Within hybrid DFT (HSE06), Pd7Zn (#139) is found to have a unit-cell volume (16 atoms) of 235.9 Å³ and a volume per atom of 14.75 Å³.
Fe2O(AsO4) (#15) was studied in r²SCAN+U, where its volume of the conventional unit cell (32 atoms) equals 385.6 Å³.
Within DFT (r2SCAN), V11O17 (#166) is found to have a unit cell volume (hexagonal axes, Z = 3) of 1073 Å³.
Y2Sc2SeS3 (Pm) was studied in hybrid DFT (HSE06), where its unit-cell volume equals 160.8 Å³, its number of formula units Z equals 1 and its volume per atom equals 20.10 Å³.
Within DFT (PBEsol), Ti2Sb2TeSe (#44) is found to have a unit-cell volume of 257.2 Å³ and a number of formula units Z of 2.
ScCr2As2 (#164) was studied in r²SCAN+rVV10, where its volume of the conventional unit cell equals 92.10 Å³ and its number of formula units Z equals 1.
SrZn2Cl5F (#8) was studied in DFT (PBEsol), where its volume of the conventional unit cell equals 494.1 Å³ and its number of formula units Z equals 2.
Within AM05, scheelite HfGeO4 is found to have a volume of the unit cell of 247.8 Å³ and a number of atoms in the cell of 24.
Within DFT (r2SCAN), NbW15Rh48 (#42) is found to have a cell volume V of 3599 Å³, a number of atoms in the cell of 256 and a volume per atom of 14.06 Å³.
Within DFT (r2SCAN), Rb2V3O8 (P4bm) is found to have a volume of the unit cell (26 atoms) of 443.3 Å³.
Ti2Zn2In (#65) was studied in DFT (r2SCAN), where its unit-cell volume equals 165.4 Å³ and its number of atoms in the cell equals 10.
Within SevenNet-0 (machine-learned potential), La6HgInC2 (P4/mmm) is found to have a unit cell volume of 286.7 Å³ and a number of formula units Z of 1.